Computed values

DFT (r2SCAN) gives YCoSi2 (Cmcm) a F_vib(50 K) of 43 meV per atom, a F_vib(100 K) of 41 meV per atom, a F_vib(200 K) of 28 meV per atom, a F_vib(298 K) of 5 meV per atom, a F_vib(600 K) of -105 meV per atom and a F_vib(1000 K) of -310 meV per atom.
DFT (r2SCAN) predicts that monoclinic W2ErLiO8 (No. 13) has a F_vib(50 K) of 71 meV per atom, a F_vib(100 K) of 69 meV per atom, a F_vib(200 K) of 59 meV per atom, a F_vib(298 K) of 42 meV per atom, a F_vib(600 K) of -46 meV per atom and a F_vib(1000 K) of -217 meV per atom.